DFT results

Q: What does DFT-r2SCAN give for tiemannite (mercury(II) selenide)?
A: The cell volume (8 atoms) is 236.4 Å³.

Q: What does DFT-r2SCAN give for ytterbium (Yb) (Fm-3m)?
A: The volume of the unit cell is 139.4 Å³, the number of atoms in the cell is 4 and the volume per atom is 34.85 Å³.

Q: What does SevenNet-l3i5 (machine-learned potential) give for HgCd2F6 (Immm)?
A: The cell volume (18 atoms) is 255.2 Å³.

Task: estimate the SevenNet-l3i5 (machine-learned potential) result for WGeNi (I4mm).
Answer: volume of the conventional unit cell 88.10 Å³ and number of formula units Z 2